{"formula": "K₃BP₂", "sg": "C2/c, no. 15", "xc": "r²SCAN+D3(BJ)-ATM", "volume of the unit cell (24 atoms) [Å³]": 678.5, "volume per atom [Å³]": 28.27}
{"formula": "Sr2IrI2", "sg": "P-3m1", "xc": "rev-vdW-DF2", "volume of the unit cell (5 atoms) [Å³]": 186.2}
{"formula": "Ta₃Ni", "sg": "P4/mmm, no. 123", "xc": "LDA", "volume of the unit cell (4 atoms) [Å³]": 62.19, "volume per atom [Å³]": 15.55}
{"formula": "AlB2-type niobium diboride", "sg": "P6/mmm, no. 191", "xc": "TM", "volume of the unit cell [Å³]": 27.38, "number of atoms in the cell": 3}
{"formula": "AgPbSeF", "sg": "P4/nmm", "xc": "PET-MAD-S 1.6 (machine-learned potential)", "volume of the unit cell (Z = 2) [Å³]": 162.6}
{"formula": "Zn12ZrSi5O24", "sg": "P1", "xc": "r²SCANh", "volume of the unit cell [Å³]": 533.0, "number of atoms in the cell": 42}
{"formula": "Ru₅Rh", "sg": "Pmm2, no. 25", "xc": "PET-OMAD-S (machine-learned potential)", "volume of the unit cell (Z = 2) [Å³]": 159.9, "volume per atom [Å³]": 13.32}
{"formula": "Ba₂Au₆Tl₅In", "sg": "Pm, no. 6", "xc": "PBEsol", "volume of the unit cell [Å³]": 349.6, "number of atoms in the cell": 14}
{"formula": "SrIr₂P₂", "sg": "I4/mmm, no. 139", "xc": "SG4", "volume of the unit cell (Z = 2) [Å³]": 180.9}
{"formula": "monoclinic HfO2", "sg": "P21/c", "xc": "r²SCAN", "volume of the unit cell [Å³]": 138.4, "number of formula units Z": 4, "volume per atom [Å³]": 11.53}
{"formula": "Sc₃TaN₄", "sg": "P2/c, no. 13", "xc": "r²SCAN", "volume of the unit cell [Å³]": 176.3, "number of formula units Z": 2}
{"formula": "Mg₂Rh", "sg": "C2/c, no. 15", "xc": "HSE06", "volume of the unit cell (Z = 4) [Å³]": 196.0}
{"formula": "Ti₃Nb₁₃", "sg": "Amm2, no. 38", "xc": "r²SCAN", "volume of the unit cell [Å³]": 571.5, "number of atoms in the cell": 32}
{"formula": "GeSiO4", "sg": "P21", "xc": "PBE", "volume of the unit cell [Å³]": 185.2, "number of atoms in the cell": 12}
{"formula": "Zr₆Ta₂NbC₂N₇", "sg": "P6₃mc, no. 186", "xc": "r²SCAN", "volume of the unit cell (36 atoms) [Å³]": 420.1, "volume per atom [Å³]": 11.67}
{"formula": "Ba3Pd4Zn4", "sg": "I-43m", "xc": "r²SCAN", "volume of the unit cell [Å³]": 514.1, "number of atoms in the cell": 22}